Computed values

r2SCAN with HSE06's shift predicts that non-crystalline Zn0.53In0.47Ox (remark: a learned potential made the glass) has a n at 633 nm of 2.167.
r2SCAN with HSE06's shift predicts that amorphous B39N39C22 at 2.855 g/cm³ (remark: a learned potential made the glass; this method failed a lab check: refractive index) has a n at 633 nm of 2.498.
r2SCAN with HSE06's shift predicts that non-crystalline In0.92Sn0.08Ox (remark: a learned potential made the glass) has a n at 633 nm of 2.160.
r2SCAN with HSE06's shift gives non-crystalline Zn0.4B0.37Si0.23O1.415 (remark: a learned potential made the glass) a n at 633 nm of 1.646.
r2SCAN with HSE06's shift gives non-crystalline Sn0.39In0.38Hf0.23O1.81 (remark: a learned potential made the glass) a n at 633 nm of 2.073.
r2SCAN with HSE06's shift gives non-crystalline Zn0.7Sn0.21W0.09O1.39 (remark: a learned potential made the glass) a n at 633 nm of 2.066.
r2SCAN with HSE06's shift predicts that non-crystalline Sn0.6Zn0.22In0.12Zr0.06O1.72 (remark: a learned potential made the glass) has a n at 633 nm of 2.077.
r2SCAN with HSE06's shift predicts that amorphous Sn74In19Si7 oxide (remark: a learned potential made the glass) has a n at 633 nm of 2.055.